Task: estimate the r²SCAN+D3(BJ) result for ordered In0.25Al0.75S (space group P63mc, #186).
Answer: unit cell volume 362.7 Å³ and number of atoms in the cell 16

Task: estimate the r²SCAN+rVV10 result for SnAu2O4 (space group Amm2, #38).
Answer: volume of the conventional unit cell 1989 Å³ and number of formula units Z 20

Q: What does r²SCAN give for Sr2O4 (space group P42, #77)?
A: The cell volume V is 256.7 Å³ and the number of formula units Z is 2.

Task: estimate the optB88-vdW result for TiTaWAg (space group P4mm).
Answer: cell volume (Z = 1) 68.77 Å³

Q: What does rev-vdW-DF2 give for SnTe (space group Pnma, #62)?
A: The cell volume is 255.5 Å³ and the number of formula units Z is 4.

Task: estimate the GGA-PBEsol result for Zn2CuGe (space group P63/mmc, #194).
Answer: unit cell volume 119.1 Å³ and number of atoms in the cell 8

Task: estimate the r²SCAN+SOC result for Bi2Ag2LaSr (space group P-3m1, #164).
Answer: volume of the conventional unit cell (Z = 1) 176.5 Å³

Q: What does MACE-MPA-0 (machine-learned potential) give for Zr5C2O3 (space group R-3m, #166)?
A: The cell volume V (hexagonal axes, Z = 3) is 382.0 Å³.

Task: estimate the r²SCAN result for LaSrC4 (space group I41/amd, #141).
Answer: conventional cell volume (Z = 4) 426.2 Å³

Q: What does HSE06 give for AgGaS2 (space group P-4m2)?
A: The cell volume V (Z = 1) is 86.80 Å³.

Task: estimate the LDA result for Cd4N2BrI (space group R-3m, #166).
Answer: conventional cell volume (hexagonal axes) 452.2 Å³ and number of atoms in the cell 24

Q: What does PBEsol+U give for CmS2 (space group Fm-3m, #225)?
A: The cell volume is 278.7 Å³, the number of atoms in the cell is 12 and the volume per atom is 23.22 Å³.

Task: estimate the GGA-PBE result for Pt3S4 (space group Fd-3m, #227).
Answer: cell volume V (56 atoms) 1024 Å³

Q: What does r²SCAN+rVV10 give for InAuPdSn (space group F-43m)?
A: The unit cell volume (Z = 4) is 316.1 Å³.

Q: What does r²SCAN give for CaMg3Pt2 (space group C2/m)?
A: The unit cell volume (36 atoms) is 742.3 Å³.

Task: estimate the r²SCAN result for Ti2Tl2O7 (space group C2/m, #12).
Answer: unit-cell volume (22 atoms) 321.2 Å³